Computed values

AgRuCl4 in P-1 was studied in r²SCAN+rVV10, where its energy above hull equals 24 meV/atom, its cohesive energy equals 3.27 eV/atom and its density equals 4.35 g/cm³.
C2H9N5O7 in P-1 was studied in r²SCAN+rVV10, where its energy above hull equals 591 meV/atom, its cohesive energy equals 3.79 eV/atom and its density equals 1.91 g/cm³.
CaNi4As2 in P42/mnm was studied in DFT (r2SCAN), where its unscreened plasma energy of free electrons equals 3.17 eV, its least unscreened plasma energy over polarisations equals 2.95 eV, its lowest plasmon equals 17.37 eV, its plasmonic quality −ε1/ε2 at 633 nm equals 0.17, its sunlight absorbed by an opaque piece equals 41 % and its daylight through a 10 nm film equals 32 %.
CI4 in I-42m was studied in r²SCAN+D3(BJ) (remark: doubtful), where its hole mass (harmonic mean over directions) equals 1.252 m_e.
Fe2Pd5Pt in Pbam was studied in DFT (r2SCAN), where its sizes of spin moments (with spin-orbit coupling, Fe) equals 3.56 μB, its sizes of spin moments (with spin-orbit coupling, Pd) equals 0.36 μB, its sizes of spin moments (with spin-orbit coupling, Pt) equals 0.44 μB and its net spin moment (with spin-orbit coupling) equals 9.05 μB per formula unit.
Within r²SCAN+rVV10 and r²SCAN, AgZnGaSe3 in Cm (remark: signs depend on the cell's orientation) is found to have a piezoelectric strain coefficient (d31) of -0.1 pC/N, a piezoelectric strain coefficient (d32) of 0.3 pC/N, a piezoelectric strain coefficient (d33) of -0.7 pC/N and a piezoelectric strain coefficient (d35) of -3.6 pC/N.
C18H32CdN6O8 in C2 was studied in r²SCAN + SOC, where its r2SCAN gap with the coupling equals 5.10 eV.
Within DFT (r2SCAN), Pd3ZnAl2 in P4/mmm is found to have a reflectance (450 nm) of 28 %, a reflectance (550 nm) of 61 %, a reflectance (633 nm) of 83 % and a reflectance (650 nm) of 85 %.